First-principles data

formula; space group; theory; result
YAlS3; Pnma; DFT-r2SCAN; "heat capacity at constant volume (50 K) 21.0 J/(mol K); heat capacity at constant volume (100 K) 59.0 J/(mol K); heat capacity at constant volume (200 K) 98.5 J/(mol K); heat capacity at constant volume (298 K) 111.5 J/(mol K); heat capacity at constant volume (600 K) 121.0 J/(mol K); heat capacity at constant volume (1000 K) 123.5 J/(mol K)"
TiNi2; Fd-3m; PBEsol+DMFT; Sommerfeld coefficient γ 11.415 mJ/(mol K²)